{"compound": "WRu2In", "space_group": "Fm-3m, no. 225", "method": "r2SCAN+SOC", "cell volume (Z = 4) [Å³]": 248.0}
{"compound": "TiMoCu2", "space_group": "P-6m2, no. 187", "method": "SevenNet-0 (machine-learned potential)", "cell volume [Å³]": 56.42, "number of formula units Z": 1}
{"compound": "TaMo3", "space_group": "Fm-3m", "method": "r2SCAN", "cell volume [Å³]": 257.8, "number of atoms in the cell": 16}
{"compound": "Al4P3As", "space_group": "Cm, no. 8", "method": "PBE", "cell volume [Å³]": 343.8, "number of formula units Z": 2}
{"compound": "GeSi7", "space_group": "Pm, no. 6", "method": "LDA", "cell volume [Å³]": 158.4, "number of formula units Z": 1}
{"compound": "pyrite-type PtP2", "space_group": "Pa-3, no. 205", "method": "r2SCAN", "cell volume [Å³]": 187.4, "number of atoms in the cell": 12}
{"compound": "Si", "space_group": "Cmcm", "method": "r2SCAN", "cell volume (92 atoms) [Å³]": 2144}
{"compound": "CdI2", "space_group": "R-3m", "method": "LDA", "cell volume (hexagonal axes, Z = 3) [Å³]": 290.4}
{"compound": "Ge7Sn", "space_group": "P3m1", "method": "MACE-MPA-0 (machine-learned potential)", "cell volume [Å³]": 199.0, "number of formula units Z": 1}
{"compound": "MoReS4", "space_group": "P-6m2, no. 187", "method": "rev-vdW-DF2", "cell volume (Z = 1) [Å³]": 106.1, "volume per atom [Å³]": 17.68}
{"compound": "Ni", "space_group": "Fm-3m, no. 225", "method": "PBEsol", "cell volume (4 atoms) [Å³]": 41.47}
{"compound": "Sc2HfPt2", "space_group": "P-3m1, no. 164", "method": "SCAN", "cell volume [Å³]": 99.91, "number of formula units Z": 1, "volume per atom [Å³]": 19.98}